At the r2SCAN level, Ba<sub>3</sub>Zn<sub>6</sub>Si<sub>4</sub>TeO<sub>20</sub> [C2/m, No. 12] shows a Bader volume averaged over Ba sites of 24.7 Å³, a Bader volume averaged over Zn sites of 10.1 Å³, a Bader volume averaged over Si sites of 2.9 Å³, a Bader volume averaged over Te sites of 8.3 Å³ and a Bader volume averaged over O sites of 14.8 Å³.